rubidium magnesium chromium iodide (RbMgCrI6) [P312, #149] was studied in SCAN (remark: another spin order may be lower), where its total magnetic moment per formula unit equals 3.00 μB. Within LDA, MoW2Co [Ama2] (remark: another spin order may be lower) is found to have a total magnetic moment per formula unit of 0.55 μB. Within PBE, titanium antimonide (Ti3Sb) [I4/mcm, #140] is found to have a total magnetic moment per formula unit of 0.00 μB. gold aluminum oxide (Au5Al6O12) [P-62m, #189] was studied in r2SCAN, where its total magnetic moment per formula unit equals 0.00 μB.